DFT results

Calculations on La4AuGa (space group P4/mmm) with DFT-PBEsol yield a volume of the unit cell (Z = 1) of 164.8 Å³. Calculations on zinc antimonate (space group P42/mnm) with SCAN yield a volume of the unit cell (18 atoms) of 203.6 Å³. With DFT-PBEsol, we obtain for Cr1 Ni7 (space group Fm-3m) a volume of the unit cell (Z = 4) of 338.1 Å³. Calculations on Cd3 Se2 Te2 Zn1 (space group Cm) with DFT-PBE yield a volume of the unit cell (16 atoms) of 498.1 Å³. Calculations on Mg1 O6 Pb1 Ti2 (space group I4mm) with PBE+U yield a volume of the unit cell of 275.9 Å³ and a number of atoms in the cell of 20. Calculations on Zn2P (space group C2/m) with DFT-PBEsol yield a volume of the unit cell of 185.7 Å³ and a number of formula units Z of 4. With DFT-PBE, we obtain for Li2Ag2SO (space group Immm) a volume of the unit cell of 424.2 Å³ and a number of formula units Z of 4. Calculations on Ru1 Tc4 (space group P-3m1) with r2SCAN+rVV10 yield a volume of the unit cell of 70.00 Å³, a number of atoms in the cell of 5 and a volume per atom of 14.00 Å³. With DFT-PBEsol, we obtain for lithium antimonide (space group Pm-3n) a volume of the unit cell of 139.7 Å³ and a number of formula units Z of 2. Calculations on AlGa3P4 (space group Amm2) with PBEsol+D3(BJ) yield a volume of the unit cell of 339.1 Å³ and a number of formula units Z of 2. With PET-OMat-S (machine-learned potential), we obtain for Au4 Co2 Fe1 (space group R-3m) a volume of the unit cell (hexagonal axes) of 323.9 Å³ and a number of atoms in the cell of 21. Calculations on Bi2 Fe1 La1 O6 (space group R3) with DFT-PBE yield a volume of the unit cell (hexagonal axes, Z = 3) of 470.1 Å³. With MACE-MPA-0+D3(BJ) (machine-learned potential), we obtain for Zn2SnSiO6 (space group R3) a volume of the unit cell (hexagonal axes, 30 atoms) of 311.1 Å³. With r2SCAN+rVV10, we obtain for ZnGa2Se4 (space group P-42m) a volume of the unit cell (7 atoms) of 165.1 Å³ and a volume per atom of 23.58 Å³. With MACE-MPA-0 (machine-learned potential), we obtain for Al4 Au1 Ni2 (space group R-3m) a volume of the unit cell (hexagonal axes, Z = 3) of 336.8 Å³. Calculations on Au3 P1 S4 (space group I-42m) with DFT-PBEsol yield a volume of the unit cell (Z = 2) of 326.7 Å³. With r2SCAN+rVV10, we obtain for ordered PbSe0.75Te0.25 (space group R-3m) a volume of the unit cell (hexagonal axes) of 724.1 Å³, a number of atoms in the cell of 24 and a volume per atom of 30.17 Å³. Calculations on MgTiNi4 (space group F-43m) with DFT (r2SCAN) yield a volume of the unit cell (Z = 4) of 296.9 Å³ and a volume per atom of 12.37 Å³. With MS2, we obtain for Cs1 Hg1 Se3 Y1 (space group Cmcm) a volume of the unit cell of 757.4 Å³ and a number of atoms in the cell of 24. Calculations on Ag1 Al2 Cu1 (space group P3m1) with DFT-PBEsol yield a volume of the unit cell (4 atoms) of 59.92 Å³. Calculations on ordered NaSe0.5S0.5 (space group P63mc) with DFT (r2SCAN) yield a volume of the unit cell of 188.9 Å³ and a number of atoms in the cell of 8. With DFT (r2SCAN), we obtain for MnPb2 (space group I4/mcm) (remark: not the ground state) a volume of the unit cell of 299.5 Å³ and a number of formula units Z of 4. With DFT-PBEsol, we obtain for Gd1 Mn1 Pb2 Ru1 (space group I-4m2) a volume of the unit cell (10 atoms) of 218.4 Å³. With vdW-DF2, we obtain for spinel Tm2CdS4 a volume of the unit cell of 1481 Å³ and a number of formula units Z of 8.